DFT results

hexagonal Pd₇B₃ (space group P6₃mc, #186)
functional: r2SCAN meta-GGA
volume of the unit cell (Z = 2): 246.6 Å³
volume per atom: 12.33 Å³

trigonal AlCuNi (space group P3m1, #156)
functional: EAM (force field)
remark: doubtful: it relaxed to a cell whose proportions differ from the given one's by over 8%
volume of the unit cell (3 atoms): 39.30 Å³
volume per atom: 13.10 Å³